Simulation summary

compound; space group; functional; unit cell volume (28 atoms) [Å³]
AlVBO4; Imma; DFT-r2SCAN; 225.4